Computed values

When trigonal ordered In0.25Ga0.75Se0.75S0.25 [P3m1, no. 156] is calculated with LDA, the cell volume (8 atoms) is 191.6 Å³.

We ran optB88-vdW on VNO [I41md] and found that its cell volume (Z = 4) is 133.1 Å³ and its volume per atom is 11.10 Å³.